SrSnSe2 in Pmc2_1; r2SCAN+rVV10; ΔEf -1.42 eV atom⁻¹
In5Al3P4Sb4 in R3m; r2SCAN+D4; ΔEf -0.29 eV atom⁻¹
MoPdPt in Cmmm; PET-OMat-S (machine-learned potential); ΔEf -0.24 eV atom⁻¹
CaScCo4 in F-43m; r²SCAN; ΔEf -0.01 eV atom⁻¹
Na3MnNp2Se6 in C2/m; r2SCAN+rVV10; ΔEf -1.51 eV atom⁻¹
MoCu4 in I4/mmm; r²SCAN; ΔEf 0.11 eV atom⁻¹
β-RuP4 in P-1; PBEsol; ΔEf -0.53 eV atom⁻¹
lithium dimolybdate in P-1; r2SCAN+U+rVV10; ΔEf -2.05 eV atom⁻¹
Ag2TeI6 in R-3; LDA; ΔEf -0.50 eV atom⁻¹
Ca3Y2Sb3O14 in C2/m; r²SCAN; ΔEf -2.61 eV atom⁻¹
LiZrRhSn in F-43m; SevenNet-l3i5 (machine-learned potential); ΔEf -0.71 eV atom⁻¹
SnGe5Se5Te in P3m1; PBEsol; ΔEf -0.25 eV atom⁻¹
La2CrC2 in C2/m; r²SCAN; ΔEf -0.15 eV atom⁻¹
K4Fe3GaO8 in P-4; r2SCAN+U; ΔEf -1.87 eV atom⁻¹
Hf3Cr2C4N in R3m; HSE06 (remark: doubtful: it includes the strain energy of another functional's geometry); ΔEf -0.61 eV atom⁻¹
Sr5RhAg2 in C2/c; r²SCAN; ΔEf -0.19 eV atom⁻¹
Hg5ZnS4TeSe in Pm; PBEsol; ΔEf -0.23 eV atom⁻¹
VCoIr in P6_3/mmc; r²SCAN; ΔEf -0.36 eV atom⁻¹
RbGeSbTe3 in P21/m; r2SCAN+rVV10; ΔEf -0.42 eV atom⁻¹
manganese dioxide in R-3m; r2SCAN+U+rVV10; ΔEf -1.78 eV atom⁻¹ [measured: MnO2 (Braunstein): formation enthalpy = -520 kJ/mol (298 K)]
Ga4BAs4Sb in R3m; TM (remark: doubtful: it includes the strain energy of another functional's geometry); ΔEf -0.02 eV atom⁻¹
Tl2In3I5 in C2/m; r2SCAN+rVV10; ΔEf -0.56 eV atom⁻¹
LaRu4Bi12 in Im-3; r2SCAN+rVV10; ΔEf -0.11 eV atom⁻¹
Zr5Sn2Si2 in Cmce; r²SCAN; ΔEf -0.77 eV atom⁻¹
HfZr2C2 in C2/c; r²SCAN; ΔEf -0.85 eV atom⁻¹
Rb2PuSnTe4 in P2/m; r2SCAN+rVV10; ΔEf -1.03 eV atom⁻¹
Hf2TiMnAl3 in P6mm; LDA (remark: doubtful: it includes the strain energy of another functional's geometry); ΔEf -0.22 eV atom⁻¹
La2Au2In in P4/mbm; r²SCAN; ΔEf -0.90 eV atom⁻¹
V3Mo3Al2 in R32; r²SCAN; ΔEf -0.26 eV atom⁻¹
Ba2SrNpO6 in P21/c; r2SCAN+U; ΔEf -3.25 eV atom⁻¹ [measured: Ba2SrNpO6 (phase not stated): formation enthalpy = -3122.5 kJ/mol (298.15 K)]
ScAl3O6 in R3; r²SCAN; ΔEf -3.39 eV atom⁻¹
TiRu3B in Pm-3m; PBEsol; ΔEf -0.30 eV atom⁻¹